Simulation summary

Ca3Pd5Zn2 (space group P4/mbm) was studied in r2SCAN meta-GGA, where its volume of the unit cell (Z = 2) equals 378.6 Å³.
Within DFT-LDA, ordered GaP₀.₅Sb₀.₅ (space group Cm) is found to have a conventional cell volume (16 atoms) of 378.2 Å³ and a volume per atom of 23.64 Å³.
Mg2PN3 (space group Cmc21) was studied in TM, where its unit cell volume (24 atoms) equals 257.9 Å³.
Within r2SCAN meta-GGA, Zr₂Cu (space group I4/mcm) is found to have a volume of the unit cell of 228.1 Å³ and a number of atoms in the cell of 12.
YVCo₃Si (space group P6/mmm) was studied in GGA-PBE, where its volume of the unit cell equals 168.6 Å³, its number of formula units Z equals 2 and its volume per atom equals 14.05 Å³.
Within r²SCAN+D3, TaAs₂S₂ (space group R3m) is found to have a volume of the conventional unit cell (hexagonal axes) of 308.4 Å³ and a number of atoms in the cell of 15.
LiBi₄Sb₃O₁₄ (space group C2/c) was studied in r²SCAN+D3(BJ), where its unit cell volume (88 atoms) equals 1171 Å³ and its volume per atom equals 13.31 Å³.
Sm₃AgSiSe₃S₄ (space group P6₃) was studied in r2SCAN meta-GGA, where its unit cell volume (24 atoms) equals 547.2 Å³ and its volume per atom equals 22.80 Å³.
AlGa₃Sb₄ (space group P4̄3m) was studied in PET-OMAD-S (machine-learned potential), where its unit-cell volume equals 229.4 Å³ and its number of formula units Z equals 1.
WMoS₂Se₂ (space group P3m1) was studied in GFN1-xTB (tight binding), where its cell volume V equals 108.7 Å³, its number of formula units Z equals 1 and its volume per atom equals 18.11 Å³.
Within SCAN+rVV10, Al₂STeSe (space group Cc) is found to have a unit cell volume of 525.8 Å³ and a number of formula units Z of 4.
Within GGA-PBE, inverse spinel Cd2SnO4 (space group Imma) is found to have a unit cell volume of 407.1 Å³ and a number of atoms in the cell of 28.